DFT results

r2SCAN shifted to the HSE06 gap predicts that trigonal Li3PrAs2 (P-3m1) (remark: 4f levels left out) has a calculated absorption onset relative to the band gap of 0.80 eV, an optical absorption edge at 10 μm⁻¹ (direct transitions only) of 1.55 eV, a direct absorption coefficient at 589 nm of 26 per μm and an ideal PCE at 0.5 μm absorber thickness (direct transitions only) of 7.3 %. r2SCAN shifted to the HSE06 gap gives orthorhombic CaCuPuS3 (Cmcm) a calculated absorption onset relative to the band gap of 0.24 eV, an optical absorption edge at 10 μm⁻¹ (direct transitions only) of 1.96 eV, a direct absorption coefficient at 589 nm of 11 per μm and an ideal PCE at 0.5 μm absorber thickness (direct transitions only) of 23.3 %. r2SCAN+rVV10 shifted to the HSE06 gap gives monoclinic CsAg2BiS3 (P21/c) a calculated absorption onset relative to the band gap of 0.53 eV, an optical absorption edge at 10 μm⁻¹ (direct transitions only) of 2.70 eV, a direct absorption coefficient at 589 nm of 0.31 per μm and an ideal PCE at 0.5 μm absorber thickness (direct transitions only) of 13.8 %. r2SCAN+rVV10 shifted to the HSE06 gap predicts that orthorhombic Ba2MnTe3 (Cmcm) has a calculated absorption onset relative to the band gap of 0.48 eV, an optical absorption edge at 10 μm⁻¹ (direct transitions only) of 2.79 eV, a direct absorption coefficient at 589 nm of 0.00 per μm and an ideal PCE at 0.5 μm absorber thickness (direct transitions only) of 10.0 %. r2SCAN shifted to the HSE06 gap gives orthorhombic MgHgSnS4 (Imma) a calculated absorption onset relative to the band gap of 0.11 eV, an optical absorption edge at 10 μm⁻¹ (direct transitions only) of 2.92 eV, a direct absorption coefficient at 589 nm of 5.5 per μm and an ideal PCE at 0.5 μm absorber thickness (direct transitions only) of 29.9 %. r2SCAN shifted to the HSE06 gap gives monoclinic Ca3N2 (C2/m) a calculated absorption onset relative to the band gap of 0.51 eV, an optical absorption edge at 10 μm⁻¹ (direct transitions only) of 3.23 eV, a direct absorption coefficient at 589 nm of 0.00 per μm and an ideal PCE at 0.5 μm absorber thickness (direct transitions only) of 4.7 %. r2SCAN+rVV10 shifted to the HSE06 gap gives La2InGaSe5 (Cmc21) a calculated absorption onset relative to the band gap of 0.30 eV, an optical absorption edge at 10 μm⁻¹ (direct transitions only) of 2.36 eV, a direct absorption coefficient at 589 nm of 4.4 per μm and an ideal PCE at 0.5 μm absorber thickness (direct transitions only) of 23.1 %. r2SCAN+U+rVV10 shifted to the HSE06 gap gives monoclinic CuMn5O12 (C2/m) a calculated absorption onset relative to the band gap of 0.40 eV, an optical absorption edge at 10 μm⁻¹ (direct transitions only) of 2.44 eV, a direct absorption coefficient at 589 nm of 0.00 per μm and an ideal PCE at 0.5 μm absorber thickness (direct transitions only) of 14.4 %. r2SCAN shifted to the HSE06 gap predicts that CaGeF (R-3m) has a calculated absorption onset relative to the band gap of 0.35 eV, an optical absorption edge at 10 μm⁻¹ (direct transitions only) of 2.34 eV, a direct absorption coefficient at 589 nm of 0.54 per μm and an ideal PCE at 0.5 μm absorber thickness (direct transitions only) of 16.4 %. r2SCAN shifted to the HSE06 gap gives triclinic Ba7Ag(BO3)6 (P-1) a calculated absorption onset relative to the band gap of 0.01 eV, an optical absorption edge at 10 μm⁻¹ (direct transitions only) of 0.41 eV, a direct absorption coefficient at 589 nm of 16 per μm and an ideal PCE at 0.5 μm absorber thickness (direct transitions only) of 7.7 %. r2SCAN+rVV10 shifted to the HSE06 gap gives Cs2LiYBi2 (Ibam) a calculated absorption onset relative to the band gap of 0.51 eV, an optical absorption edge at 10 μm⁻¹ (direct transitions only) of 2.25 eV, a direct absorption coefficient at 589 nm of 8.0 per μm and an ideal PCE at 0.5 μm absorber thickness (direct transitions only) of 21.6 %. r2SCAN+rVV10 shifted to the HSE06 gap predicts that monoclinic Ba2MgIn2P4 (C2/m) has a calculated absorption onset relative to the band gap of 0.73 eV, an optical absorption edge at 10 μm⁻¹ (direct transitions only) of 2.53 eV, a direct absorption coefficient at 589 nm of 8.0 per μm and an ideal PCE at 0.5 μm absorber thickness (direct transitions only) of 14.7 %. r2SCAN shifted to the HSE06 gap + SOC predicts that CsRb3Zn2Pb2 (Pm) has a calculated absorption onset relative to the band gap of 0.37 eV, an optical absorption edge at 10 μm⁻¹ (direct transitions only) of 1.26 eV, a direct absorption coefficient at 589 nm of 60 per μm and an ideal PCE at 0.5 μm absorber thickness (direct transitions only) of 11.9 %. r2SCAN+U shifted to the HSE06 gap predicts that tetragonal ordered Sr0.375Ca0.625MnO3 (P4/mmm) has a calculated absorption onset relative to the band gap of 0.33 eV, an optical absorption edge at 10 μm⁻¹ (direct transitions only) of 2.62 eV, a direct absorption coefficient at 589 nm of 0.00 per μm and an ideal PCE at 0.5 μm absorber thickness (direct transitions only) of 12.3 %. r2SCAN+rVV10 shifted to the HSE06 gap gives monoclinic LaAs3S6 (P21/m) a calculated absorption onset relative to the band gap of 0.29 eV, an optical absorption edge at 10 μm⁻¹ (direct transitions only) of 2.45 eV, a direct absorption coefficient at 589 nm of 3.7 per μm and an ideal PCE at 0.5 μm absorber thickness (direct transitions only) of 24.4 %. r2SCAN+rVV10 shifted to the HSE06 gap predicts that monoclinic Ba6Te5S (C2/m) has a calculated absorption onset relative to the band gap of 0.36 eV, an optical absorption edge at 10 μm⁻¹ (direct transitions only) of 2.92 eV, a direct absorption coefficient at 589 nm of 0.00 per μm and an ideal PCE at 0.5 μm absorber thickness (direct transitions only) of 7.6 %. r2SCAN+rVV10 shifted to the HSE06 gap gives triclinic C13H9N2O3ReS (P-1) a calculated absorption onset relative to the band gap of 0.06 eV, an optical absorption edge at 10 μm⁻¹ (direct transitions only) of 3.43 eV, a direct absorption coefficient at 589 nm of 0.00 per μm and an ideal PCE at 0.5 μm absorber thickness (direct transitions only) of 6.2 %. r2SCAN shifted to the HSE06 gap gives orthorhombic Sr2InTiS5 (Cmc21) a calculated absorption onset relative to the band gap of 0.12 eV, an optical absorption edge at 10 μm⁻¹ (direct transitions only) of 4.21 eV, a direct absorption coefficient at 589 nm of 0.00 per μm and an ideal PCE at 0.5 μm absorber thickness (direct transitions only) of 9.0 %. r2SCAN+rVV10 shifted to the HSE06 gap gives Ba3U2VS9 (P-3m1) a calculated absorption onset relative to the band gap of 0.20 eV, an optical absorption edge at 10 μm⁻¹ (direct transitions only) of 1.52 eV, a direct absorption coefficient at 589 nm of 14 per μm and an ideal PCE at 0.5 μm absorber thickness (direct transitions only) of 26.7 %. r2SCAN shifted to the HSE06 gap predicts that trigonal Ag2Cr2TiS6 (P-31m) has a calculated absorption onset relative to the band gap of 0.36 eV, an optical absorption edge at 10 μm⁻¹ (direct transitions only) of 1.91 eV, a direct absorption coefficient at 589 nm of 33 per μm and an ideal PCE at 0.5 μm absorber thickness (direct transitions only) of 23.8 %. r2SCAN shifted to the HSE06 gap gives orthorhombic Ag2S (Ama2) a calculated absorption onset relative to the band gap of 0.06 eV, an optical absorption edge at 10 μm⁻¹ (direct transitions only) of 2.67 eV, a direct absorption coefficient at 589 nm of 6.4 per μm and an ideal PCE at 0.5 μm absorber thickness (direct transitions only) of 30.3 %. r2SCAN+rVV10 shifted to the HSE06 gap predicts that orthorhombic CsScNpSe5 (Cmcm) has a calculated absorption onset relative to the band gap of 0.40 eV, an optical absorption edge at 10 μm⁻¹ (direct transitions only) of 2.06 eV, a direct absorption coefficient at 589 nm of 18 per μm and an ideal PCE at 0.5 μm absorber thickness (direct transitions only) of 21.2 %. r2SCAN+rVV10 shifted to the HSE06 gap predicts that orthorhombic BaCaCdSb2 (Cmc21) has a calculated absorption onset relative to the band gap of 0.58 eV, an optical absorption edge at 10 μm⁻¹ (direct transitions only) of 2.09 eV, a direct absorption coefficient at 589 nm of 10 per μm and an ideal PCE at 0.5 μm absorber thickness (direct transitions only) of 16.7 %. r2SCAN shifted to the HSE06 gap + SOC predicts that bismuthinite (Bi2S3) has a calculated absorption onset relative to the band gap of 0.06 eV, an optical absorption edge at 10 μm⁻¹ (direct transitions only) of 1.95 eV, a direct absorption coefficient at 589 nm of 16 per μm and an ideal PCE at 0.5 μm absorber thickness (direct transitions only) of 29.7 %.